First-principles data

NaAgO in I4/mmm / PBEsol / volume of the conventional unit cell: 406.4 Å³ / number of formula units Z: 8 / volume per atom: 16.93 Å³
Al2AsSb in R3m / PET-OMat-S (machine-learned potential) / volume of the conventional unit cell (hexagonal axes): 321.7 Å³ / number of formula units Z: 3
ThNBr in P4/nmm / HSE06+D3 / volume of the conventional unit cell: 120.9 Å³ / number of atoms in the cell: 6
ErV2Ga4 in I4/mmm / r2SCAN / volume of the conventional unit cell: 222.7 Å³ / number of atoms in the cell: 14
Ba3Al2Ir2O12 in Pn-3m / r2SCAN / volume of the conventional unit cell (38 atoms): 474.6 Å³ / volume per atom: 12.49 Å³
alpha-SnO in P4/nmm / r²SCAN+rVV10 / volume of the conventional unit cell (Z = 2): 68.59 Å³
Y8Ru3Pt21 in Fm-3m / r2SCAN / volume of the conventional unit cell (Z = 8): 4383 Å³
Be2TeSe in P-4m2 / HSE06+D3 / volume of the conventional unit cell: 75.00 Å³ / number of formula units Z: 1
Hf2Si in I4/mcm / SevenNet-l3i5 (machine-learned potential) / volume of the conventional unit cell (Z = 4): 224.8 Å³
Tl3ZrBr6 in P2_1/c / r²SCAN+rVV10 / volume of the conventional unit cell: 664.8 Å³ / number of atoms in the cell: 20
LuCu2BS4 in I-42m / HSEsol / volume of the conventional unit cell (16 atoms): 251.2 Å³
Li32Ta31SbO64 in P-6m2 / r2SCAN / volume of the conventional unit cell: 1224 Å³ / number of formula units Z: 1